tetragonal KLiB2O4 (space group I-4, tetragonal) was studied in GGA-PBEsol, where its hole mass (harmonic mean over directions) equals 2.103 m_e and its highest zone-centre vibration of the computed cell equals 966.3 cm⁻¹.